{"formula": "LiNpTi2O8", "sg": "#12", "xc": "DFT (r2SCAN)", "Np 6d PDOS per atom integrated over occupied states": 1.7, "barycentre of the filled part of the Np 6d band referenced to the valence band edge Ev [eV]": -3.93, "Np 5f PDOS per atom integrated over occupied states": 3.5, "barycentre of the filled part of the Np 5f band referenced to the valence band edge Ev [eV]": -2.50, "Ti 3d PDOS per atom integrated over occupied states": 1.9, "barycentre of the filled part of the Ti 3d band referenced to the valence band edge Ev [eV]": -2.99}
{"formula": "MnAl", "sg": "#51", "xc": "DFT (r2SCAN)", "V/N [Å³ per atom]": 14.0}
{"formula": "Ag2SnGeBr6", "sg": "#146", "xc": "DFT (r2SCAN)", "unit cell dimension a [Å]": 7.406, "c-axis length [Å]": 20.48}
{"formula": "SrHfGe2O7", "sg": "#5", "case": "300 K", "xc": "DFT (r2SCAN)", "median speed of heat-carrying phonons along the highest-κ direction [km/s]": 2.5, "median relaxation time τ of the heat carriers in the direction of maximum thermal conductivity [ps]": 6.4}
{"formula": "NiP2O6", "sg": "C2/c", "case": "at 600 K", "xc": "r2SCAN+U", "a-axis lattice thermal conductivity [W m-1 K-1]": 1.4, "b-axis lattice thermal conductivity [W m-1 K-1]": 1.7, "lattice thermal conductivity κl in the c direction [W m-1 K-1]": 1.5}
{"formula": "Rb2ZnH4", "sg": "#62", "xc": "DFT (r2SCAN)", "average phonon frequency of the Rb atoms [1/cm]": 70, "average phonon frequency of the Zn atoms [1/cm]": 128, "average phonon frequency of the H atoms [1/cm]": 872}
{"formula": "orthorhombic SrSnO3", "sg": "#62", "xc": "DFT (r2SCAN)", "Frohlich constant for electrons": 1.74, "polaron binding energy E_pol (electron) [meV]": 107, "m*_pol (electron) [m_0]": 0.50, "average longitudinal optical (LO) phonon energy [meV]": 60}
{"formula": "La4FeRu3As4O4", "sg": "#111", "xc": "DFT (r2SCAN)", "⟨V_Bader⟩(La) [Å³]": 19.5, "⟨V_Bader⟩(Fe) [Å³]": 13.3, "⟨V_Bader⟩(Ru) [Å³]": 18.4, "⟨V_Bader⟩(As) [Å³]": 22.6, "⟨V_Bader⟩(O) [Å³]": 13.4}
{"formula": "Ti6PdSb2", "sg": "#189", "xc": "DFT (r2SCAN)", "formation energy from the elements [eV/atom]": -0.47}
{"formula": "CoSnF6", "sg": "R-3", "case": "(10-10) surface, 7.6 Å film", "xc": "DFT-PBEsol", "surface IP [eV]": 6.41}
{"formula": "CeYC2Br2", "sg": "#8", "xc": "hybrid DFT (HSE06)", "magnitude of the largest Ce magnetic moment within atomic spheres [μB]": 0.94}
{"formula": "CaAl3Ge", "sg": "#107", "xc": "DFT (r2SCAN)", "ratio of absorption cross-section to particle volume for a small sphere suspended in water at wavelengths of 400 to 700 nm [μm²/μm³]": 11, "ratio of absorption cross-section to particle volume for a small sphere suspended in water at wavelengths of 700 to 1350 nm [μm²/μm³]": 5.3}
{"formula": "NiRuP6", "sg": "#12", "xc": "DFT (r2SCAN)", "Drude plasma frequency [eV]": 1.03, "Fermi-surface rms average of vF [×10⁵ m/s]": 2.89, "ρ0 × λ [×10⁻¹⁶ Ω m²]": 146, "lowest Drude plasma frequency [eV]": 0.76, "ωp,max [eV]": 1.30, "figure of merit ρλ along the optimal transport axis [×10⁻¹⁶ Ω m²]": 96.5}
{"formula": "ordered NaBr0.5I0.5", "sg": "#123", "xc": "vdW-DF3-opt2", "V/N [Å³ per atom]": 29.8}
{"formula": "K3GdSi2O7", "sg": "#193", "xc": "DFT (r2SCAN)", "hull distance [meV/atom]": 0.0, "E_coh [eV/atom]": 5.67, "mass per unit volume [g/cm^3]": 3.57}
{"formula": "Ag2Zn3Ga", "sg": "#2", "xc": "DFT (r2SCAN)", "main component Vzz of the EFG tensor at Ga [×10²¹ V/m²]": -1.94, "quadrupole asymmetry parameter for gallium": 0.19, "magnitude of the Ga quadrupole coupling constant [MHz]": 8.02, "frequency of the uppermost Ga NQR line [MHz]": 4.03}
{"formula": "Ca4ScPd5", "sg": "#123", "xc": "DFT (r2SCAN)", "formation energy from the elements [eV/atom]": -0.71}
{"formula": "ScHfRh2", "sg": "#123", "xc": "DFT (r2SCAN)", "real dielectric function ε1(633 nm)": -3.1, "imaginary permittivity ε″ at 633 nm": 10}
{"formula": "YRhIr", "sg": "#74", "case": "(011) facet, terminated by half a layer of Rh, with Y beneath", "xc": "DFT (r2SCAN)", "half the trace of the surface stress tensor (tensile positive) [N/m]": 3.2}
{"formula": "gamma-MoC", "sg": "P-6m2", "xc": "DFT (r2SCAN)", "formation energy from the elements [eV/atom]": -0.16, "experiment": "formation enthalpy -8.4 kJ/mol (simple hexagonal, 298 K)"}
{"formula": "W2Ta5Mo", "sg": "#123", "xc": "DFT (r2SCAN)", "mass per unit volume [g/cm^3]": 16.62, "mean NN distance [Å]": 2.802, "mean interatomic distance between molybdenum and its 8 nearest neighbouring atoms [Å]": 2.794, "mean interatomic distance between tantalum and its 8 nearest neighbouring atoms [Å]": 2.814}
{"formula": "FeF2", "sg": "#60", "xc": "BEEF-vdW", "remark": "not the ground state", "calculated energy band gap [eV]": 0.29}
{"formula": "BaYAgTe2S", "sg": "#63", "case": "300 K", "xc": "r2SCAN+rVV10", "cutoff frequency for 50% of the phonon heat transport [1/cm]": 34, "cutoff frequency for 90% of the phonon heat transport [1/cm]": 94}
{"formula": "CaSn4", "sg": "#74", "xc": "DFT (r2SCAN)", "ratio of absorption cross-section to particle volume for a small sphere suspended in water at wavelengths of 400 to 700 nm [μm²/μm³]": 9.8, "ratio of absorption cross-section to particle volume for a small sphere suspended in water at wavelengths of 700 to 1350 nm [μm²/μm³]": 2.2}